Ba2LuRuO6 (space group Fm-3m) / PBEsol (remark: other calculations of this phase find no net moment) / total magnetic moment 2.90 μB per formula unit
BaCd2Sb2 (space group P-3m1) / r2SCAN / total magnetic moment 0.00 μB per formula unit
Ce2 Cu1 O4 (space group I4/mmm) / PBEsol (remark: another spin order may be lower) / total magnetic moment 1.31 μB per formula unit
triclinic KGdMo2O8 / r2SCAN+U (remark: the magnetic order is undecided) / total magnetic moment 0.00 μB per formula unit
F1 Mn1 O1 (space group C2/m) / r2SCAN+U / total magnetic moment 0.00 μB per formula unit
Ag1 As1 Se1 (space group Pbcn) / r2SCAN / total magnetic moment 0.00 μB per formula unit
B1 N1 V3 (space group Cmcm) / r2SCAN / total magnetic moment 0.00 μB per formula unit
Cu3 Ga1 Pt4 (space group I4/mmm) / r2SCAN / total magnetic moment 0.00 μB per formula unit
La2 Rh3 (space group Cmce) / r2SCAN+rVV10 / total magnetic moment 0.00 μB per formula unit
Al1 Ce1 O4 Sr1 (space group I4mm) / HSE03 (remark: another spin order may be lower) / total magnetic moment 1.00 μB per formula unit
Fe2 Ni1 Pt1 (space group Cmmm) / LAK (remark: another spin order may be lower) / total magnetic moment 7.12 μB per formula unit
Sb1 Sr1 Th1 (space group I4/mmm) / r2SCAN+rVV10 / total magnetic moment 0.91 μB per formula unit
As2 Rb2 Si1 (space group Ibam) / r2SCAN+rVV10 / total magnetic moment 0.00 μB per formula unit
O3 Pd1 Te1 (space group C2/m) / r2SCAN+rVV10 / total magnetic moment 0.00 μB per formula unit
Be2 La1 Si2 (space group I4/mmm) / r2SCAN / total magnetic moment 0.00 μB per formula unit
Sb1 Se3 Y1 (space group Pnma) / r2SCAN / total magnetic moment 0.00 μB per formula unit
Ca2 O7 Os2 (space group C2) / r2SCAN / total magnetic moment 0.00 μB per formula unit
PdBeGa2 (space group Cmcm) / r2SCAN / total magnetic moment 0.00 μB per formula unit
1T-VSe2 / r2SCAN+rVV10 (remark: the magnetic order is undecided) / total magnetic moment 1.08 μB per formula unit
Cu1 Eu2 H6 (space group P-3m1) / PBEsol (remark: another spin order may be lower) / total magnetic moment 13.30 μB per formula unit
Cu1 In1 Te4 Zr1 (space group Cmcm) / r2SCAN+rVV10 / total magnetic moment 0.00 μB per formula unit
Rb2TlMoCl6 (space group P21/m) / r2SCAN+U+rVV10 / total magnetic moment 0.00 μB per formula unit
Hf1 O4 W1 (space group P21/c) / r2SCAN / total magnetic moment 0.00 μB per formula unit
Mn2 O13 V4 (space group P-1) / r2SCAN+U / total magnetic moment 0.00 μB per formula unit